DFT-r2SCAN predicts that Ti$_2$Nb$_5$Mo$_4$ in C2/m, No. 12 has a Ti 3d partial density of states at the Fermi level per eV per Ti atom of 1.13, a Nb 4d partial density of states at the Fermi level per eV per Nb atom of 0.85 and a Mo 4d partial density of states at the Fermi level per eV per Mo atom of 0.88.

DFT-PBEsol predicts that VMoN$_2$ in Pnnm, No. 58 (remark: without LO-TO splitting) has a highest optical phonon frequency at Γ of 707 cm^-1.